## monoclinic Hg3TeS2 (Cc, monoclinic)
r2SCAN with spin–orbit coupling results
remark: The undoped crystal's own electrons and holes change the coefficient by 10 μV/K or more up to 10¹⁹ per cm³ at 300 K, up to 10²⁰ at 600 K and up to 10²⁰ at 900 K, and the second set's often at heavier doping and lower temperature too. Those values, of which some even have their sign reversed, hang on the gap, and on giving electrons and holes the same relaxation time. r2SCAN usually makes a gap too narrow
S (undoped, 300 K): -68 μV K⁻¹
S (undoped, 600 K): -58 μV K⁻¹
S (undoped, 900 K): -53 μV K⁻¹

## hexagonal MnRh6SiAs3 (P-6m2, hexagonal)
r2SCAN meta-GGA results
spontaneous magnetization: 0.34 T
spin polarization of the density of states at the Fermi level: -17 %

## monoclinic Bi(IO3)3 (P2_1/c, monoclinic)
r2SCAN meta-GGA results
E_f: -0.52 eV atom⁻¹

## Ca2Ge2Si (C2/m)
r2SCAN meta-GGA results
Ge 4s orbital occupancy per atom: 1.5
mean energy of the filled germanium 4s states measured from the Fermi level: -8.68 eV
Ge 4p orbital occupancy per atom: 3.4
mean energy of the filled germanium 4p states measured from the Fermi level: -2.90 eV
Si 3p orbital occupancy per atom: 3.2
mean energy of the filled silicon 3p states measured from the Fermi level: -3.32 eV

## monoclinic intermetallic FePd8Ag2 (C2/m, monoclinic)
r2SCAN meta-GGA results
V/N: 15.1 A^3/atom

## rhombohedral BiScCr2O6 (bismuth scandium chromium oxide) (R3, rhombohedral)
r2SCAN+U results
modulus of rigidity: 85.2 GPa
E: 220 GPa
negative ratio of transverse to axial strain: 0.29
D_calc: 6.69 g/cm3
incompressibility K: 168 GPa
Ranganathan–Ostoja-Starzewski anisotropy index: 0.27

## orthorhombic intermetallic SrLaGa (Cmcm, orthorhombic)
r2SCAN meta-GGA results
single-crystal elastic constant C44: 13.7 GPa
single-crystal elastic constant C55: 21.4 GPa
single-crystal elastic constant C66: 17.4 GPa

## Hf4CuSi4/AlGaAs2(001) Schottky contact
r2SCAN meta-GGA results
interfacial energy per unit area (γ_int): 0.65 J m⁻²

## monoclinic intermetallic Fe5Co2 (C2/m, monoclinic)
r2SCAN meta-GGA results
V/N: 11.5 A^3/atom

## tetragonal intermetallic Y5Mg4Ga (P4/mmm, tetragonal)
r2SCAN meta-GGA results
logarithmic volume derivative of the magnetic moment: -0.51
incompressibility K: 48.0 GPa

## monoclinic Na3LaPa2Te6 (sodium lanthanum protactinium telluride) (C2/m, monoclinic)
r2SCAN+rVV10 results
Fermi-level DOS including spin-orbit effects: 0.64 per eV per atom

## tetragonal NiPdO (nickel palladium oxide) (P4/mmm, tetragonal)
r2SCAN meta-GGA results
free-carrier plasma frequency: 4.55 eV
root mean square (RMS) electron velocity on the Fermi surface: 4.77 ×10⁵ m/s
electrical resistivity times electron MFP: 12.1 ×10⁻¹⁶ Ω m²
minimum plasma frequency: 3.46 eV
ω_p,max: 6.17 eV
ρλ product along the best axis: 6.44 ×10⁻¹⁶ Ω m²

## Bi2S2Te (R-3m), sheet, 2 layers
rVV10 results
cleavage energy E_cl: 0.40 J m⁻²

## Bi2SbS4I (C2/m)
r2SCAN+rVV10 results
V/N: 26.4 A^3/atom

## hexagonal WO3 (tungsten oxide) (P6_3, hexagonal), (11-20) slab
r2SCAN+U results
valence band maximum below the vacuum level: 8.44 eV

## orthorhombic Li2GeS3 (Imm2, orthorhombic)
PET-OMAD-S (machine-learned potential) results
E_f: -0.90 eV atom⁻¹

## tetragonal MnHfTaO6 (manganese hafnium tantalum oxide) (P4_2nm, tetragonal)
r2SCAN+U results
Mn 3d orbital occupancy per atom: 4.9
normalized first moment of the occupied Mn 3d projected density of states about the VBM: -3.81 eV
Hf 5d orbital occupancy per atom: 1.6
normalized first moment of the occupied Hf 5d projected density of states about the VBM: -4.36 eV
Ta 5d orbital occupancy per atom: 2.3
normalized first moment of the occupied Ta 5d projected density of states about the VBM: -4.76 eV

## Hf2S (P63/mmc)
optB86b-vdW results
computed band gap: 0.00 eV

## tetragonal Ba2Fe3PdAs4 (barium iron palladium arsenide) (P4_2/mcm, tetragonal)
r2SCAN meta-GGA results
computed band gap: 0.00 eV

## Re(0001) on SiO2(0001) (quartz structure)
r2SCAN+rVV10 results
remark: this method failed a lab check: a work of adhesion's change between two substrates
interfacial work of separation: 0.34 J m⁻²
W_adh (upper limit 2 × metal surface energy): 0.34 J m⁻²
contact angle: 153 degrees

## C10H4ClNO2S2 (Pnma)
r2SCAN+rVV10 shifted to the HSE06 gap results
long-wavelength refractive index: 2.23
high-frequency dielectric constant ε_∞: 4.95
589 nm refractive index: 2.73
birefringence Δn at long wavelengths: 0.386
birefringence Δn at 589 nm: 0.307
lowest photon energy with direct absorption coefficient α_dir ≥ 1 μm⁻¹: 1.95 eV

## tetragonal ZrAg5Sb (zirconium silver antimonide) (P4/mmm, tetragonal)
r2SCAN+SOC results
E_f: 0.18 eV atom⁻¹

## cubic SrIrGe (strontium iridium germanide) (P2_13, cubic)
r2SCAN meta-GGA results
DOS(E_F): 0.71 per eV per atom

## LaVxFe1−xO3 (x = 0.75) (P2_1/c, monoclinic), disordered solid solution
r2SCAN+U results
V/N: 12.2 A^3/atom